Computed values

Q: What does PET-MAD-S 1.6 (machine-learned potential) give for Zr4IrZn3 in Pmmm, #47 (remark: doubtful: it relaxed to a cell whose proportions differ from the given one's by over 8%)?
A: The bulk modulus B is 119 GPa.

Task: estimate the r2SCAN result for CrNiAl2 in P4/mmm, #123.
Answer: bulk modulus B 125 GPa

Q: What does PET-OMat-S (machine-learned potential) give for Mn3HgS4 in Pmm2 (remark: not the ground state)?
A: The bulk modulus B is 56 GPa.

Task: estimate the r²SCAN+U result for NiPdTeO6 in P42nm.
Answer: bulk modulus B 201 GPa

Q: What does r²SCAN+U give for Ca2MnAlO6 in P21/c?
A: The bulk modulus B is 187 GPa.

Q: What does r²SCAN+rVV10 give for CdAl4As4Se in Cm, #8?
A: The bulk modulus B is 72 GPa.

Task: estimate the PET-MAD-S 1.6+D3(BJ) (machine-learned potential) result for AsSeCl in C2/m, #12.
Answer: bulk modulus B 21 GPa

Task: estimate the r2SCAN result for Ho3CrO6 in R-3, #148.
Answer: bulk modulus B 169 GPa

Task: estimate the r2SCAN result for InN in F-43m, #216.
Answer: bulk modulus B 139 GPa
When InN (wurtzite, P63mc) is measured, the bulk modulus is 144 GPa (X-ray diffraction).

Task: estimate the r2SCAN result for Sc2Mg3Al3 in Pm, #6.
Answer: bulk modulus B 66 GPa

Task: estimate the r²SCAN+rVV10 result for YMoSbO7 in P-3, #147.
Answer: bulk modulus B 55 GPa

Q: What does r2SCAN give for Rh5Pb in R32, #155?
A: The bulk modulus B is 222 GPa.

Q: What does PET-OMat-S (machine-learned potential) give for CoRu2Sb in P4/mmm, #123 (remark: not the ground state)?
A: The bulk modulus B is 185 GPa.

Task: estimate the r2SCAN result for Ba17Sr12 in R3m, #160.
Answer: bulk modulus B 9 GPa

Q: What does r2SCAN give for ZrCoIn in P-62m?
A: The bulk modulus B is 125 GPa.

Task: estimate the r²SCAN+rVV10 result for Ag2HgGeTeS3 in Cm, #8.
Answer: bulk modulus B 49 GPa

Task: estimate the r²SCAN+U result for Al2V3O6 in C2/m, #12.
Answer: bulk modulus B 180 GPa

Q: What does r2SCAN give for BiOF in Pbcm, #57?
A: The bulk modulus B is 60 GPa.

Task: estimate the r2SCAN result for Mg2HfZrRh4 in P4/mmm, #123.
Answer: bulk modulus B 167 GPa

Q: What does HSE06 give for BeHgMg2S4 in R3m?
A: The bulk modulus B is 64 GPa.

Task: estimate the r2SCAN result for LaP3O9 in C2221, #20.
Answer: bulk modulus B 69 GPa

Q: What does r2SCAN give for Sr2ZrIrO6 in C2/m, #12?
A: The bulk modulus B is 179 GPa.

Q: What does PBEsol give for Eu2Li2Te2HF in P-4m2, #115 (1/1 SL)?
A: The bulk modulus B is 42 GPa.

Task: estimate the LDA result for MgIn2S4 in R-3m, #166.
Answer: bulk modulus B 44 GPa